CrPb2Se2Te in #156 | MACE-MPA-0 (machine-learned potential) (remark: doubtful: it relaxed to a cell whose proportions differ from the given one's by over 8%) | lowest Γ-point phonon frequency excluding acoustic modes (imaginary reported as negative) 42.96 cm^-1